Q: What does HSE06 hybrid DFT give for monoclinic MgGa₂Se₂S₂ [C2]?
A: The calculated E_gap is 2.7 eV.

Q: What does HSE06 hybrid DFT give for K2PbBr4 [Cmmm]?
A: The calculated E_gap is 4.1 eV.

Q: What does DD-RSH-CAM with spin-orbit coupling give for monoclinic BiCuO₂ [P2₁/m]?
A: The calculated E_gap is 2.5 eV.

Task: estimate the r2SCAN+U result for monoclinic MgMnP₄O₁₂ [C2/c].
Answer: calculated E_gap 4.8 eV

Task: estimate the HSE06 hybrid DFT result for tetragonal K₂EuNb₂O₇ [I4/mmm].
Answer: calculated E_gap 0.1 eV

Task: estimate the HSE06 hybrid DFT result for orthorhombic La₂CuInS₅ [Cmc2₁].
Answer: calculated E_gap 1.1 eV

Q: What does HSE06 hybrid DFT give for monoclinic CuPdTeO₆ [C2/c]?
A: The calculated E_gap is 2.7 eV.

Task: estimate the HSE06 hybrid DFT result for hexagonal Mn₂Mo₃O₈ [P6₃mc] (using the r2SCAN+U-optimized structure).
Answer: calculated E_gap 2.6 eV

Q: What does HSE06 hybrid DFT give for tetragonal Hf₂CoIn [P4/mmm] (alternating spin-up and spin-down (110) planes)?
A: The calculated E_gap is 0.0 eV.

Task: estimate the HSE06 hybrid DFT result for AgCuAl2S4 [I-42m].
Answer: calculated E_gap 2.6 eV

Q: What does HSE06 hybrid DFT give for tetragonal Y₂ScInN [P4/mmm]?
A: The calculated E_gap is 0.0 eV.

Task: estimate the vdW-DF2 result for trigonal HfSSe [P3m1] (external pressure of 8 GPa).
Answer: calculated E_gap 0.3 eV

Task: estimate the HSEsol result for monoclinic Sb₂SSeTe [P2₁/m] (ε_biax = +3% in the (010) plane, all other strains zero).
Answer: calculated E_gap 0.7 eV

Task: estimate the HSE06 hybrid DFT result for triclinic Cu₂F₅ [P-1].
Answer: calculated E_gap 0.6 eV

Q: What does r2SCAN meta-GGA give for rhombohedral Mg₆Al₇ [R-3m]?
A: The calculated E_gap is 0.0 eV.

Task: estimate the HSEsol result for Pt3Al [Pm-3m] (+2% biaxial strain in the (111) plane).
Answer: calculated E_gap 0.0 eV

Task: estimate the r2SCAN+D3(BJ) result for triclinic NSe₂O [P-1] (external pressure of 2 GPa).
Answer: calculated E_gap 0.8 eV

Task: estimate the r2SCAN meta-GGA result for hexagonal LuPtSn [P-62m].
Answer: calculated E_gap 0.0 eV

Task: estimate the r2SCAN+SOC result for triclinic Ca₄RuN₄ [P-1] (remark: doubtful: the gap is so narrow that the bands may be crossed or inverted).
Answer: calculated E_gap 0.1 eV

Task: estimate the PBE0 result for Pd2TeSeO6 [Cm] (+2% uniaxial strain along [010], other dimensions held).
Answer: calculated E_gap 3.4 eV

Q: What does r2SCAN meta-GGA give for Cu2SnSiS4 [I-42m] (on the lattice of Cu2CoSiS4)?
A: The calculated E_gap is 0.0 eV.

Q: What does TASK give for spinel CdCr2Se4 [Fd-3m] (on the r2SCAN structure)?
A: The calculated E_gap is 0.6 eV.
Experimentally, it has an optical gap of 1.35 eV (spinel, 190 K, optical absorption edge).

Q: What does r2SCAN+D3(BJ)-ATM give for Cu2CdSiS2Te2 [C2] (-2% uniaxial strain along [001])?
A: The calculated E_gap is 1.1 eV.

Q: What does r2SCAN+SOC give for the (10-10) facet of hexagonal Y₃AuAl₃Si₂ [P-62m] (film thickness 17.9 Å)?
A: The calculated E_gap is 0.0 eV.